Computed values

Crystal; Symmetry; Method; Result
Gd5Y3O12; No. 24; r²SCAN, with HSE06's ε∞; "highest piezoelectric coupling k² for thickness-longitudinal vibration 0.0 %; maximum piezoelectric voltage constant g_33 0.1 mV m/N; highest thin-film figure of merit for energy harvesting (e31,f²/ε) 0.0 GPa; k²_max (thickness-shear mode) 0.0 %"
Cu2CdSiSe2S2; No. 5; DFT (r2SCAN); "highest piezoelectric coupling k² for thickness-longitudinal vibration 0.5 %; maximum longitudinal piezoelectric strain coefficient 3.1 pC/N; maximum longitudinal piezoelectric constant e_33 0.25 C/m²; largest thin-film transverse piezoelectric coefficient e31,f 0.27 C/m²; maximum piezoelectric voltage constant g_33 33.7 mV m/N; highest thin-film figure of merit for energy harvesting (e31,f²/ε) 0.8 GPa"
La3GaO6; Cmc21; r²SCAN+rVV10; "highest piezoelectric coupling k² for thickness-longitudinal vibration 0.0 %; maximum longitudinal piezoelectric strain coefficient 1.94 pC/N; maximum longitudinal piezoelectric constant e_33 0.09 C/m²; largest thin-film transverse piezoelectric coefficient e31,f 0.30 C/m²; maximum piezoelectric voltage constant g_33 12.9 mV m/N; highest thin-film figure of merit for energy harvesting (e31,f²/ε) 0.6 GPa"